At the r2SCAN level, Mg3Sn2O7 [Cmc21, #36] shows an energy above hull of 70 meV/atom, a cohesive energy of 4.99 eV/atom, a density of 5.30 g/cm³ and a formation energy with spin-orbit coupling of -2.356 eV/atom.

At the BEEF-vdW level, VMn3Te8 [R-3m] (remark: doubtful: it includes the strain energy of another functional's geometry) shows a formation energy of -0.23 eV per atom.